First-principles data

1. AlCu2GaZn [Fmm2]: r2SCAN mean interatomic distance between gallium and its 10 nearest neighbouring atoms 2.672 Å